Calculated properties

Crystal & Symmetry & Case & Functional & Calculated electronic band gap [eV] \\
\hline
potassium lead palladium fluoride (KPbPdF$_6$) & #74 & - & HSE06 hybrid DFT & 3.08 \\
magnesium nickel fluoride (MgNiF$_4$) & #65 & - & HSE06 hybrid DFT & 6.36 \\
CdZn$_3$S$_3$Se & #160 & - & WC & 1.16 \\
magnesium tin oxide (MgSnO$_2$) & #40 & (100)-oriented surface, thickness t = 14.5 Å & HISS & 3.18 \\